First-principles data

| Crystal | Symmetry | Method | Energy relative to the composition-weighted average of NaPoSeS and LiPoSeS in their I-4m2 forms [meV/atom] |
|---|---|---|---|
| LiNaPo2Se2S2 | F222 | PET-MAD-S 1.6 (machine-learned potential) | 1.386 |